Calculated properties

LuNiGa4 in Cmcm by r2SCAN meta-GGA -> unit cell volume 391.2 Å³, number of atoms in the cell 24
Ba4Hf3O10 in I4/mmm by DFT (PBEsol) -> unit cell volume 513.3 Å³, number of atoms in the cell 34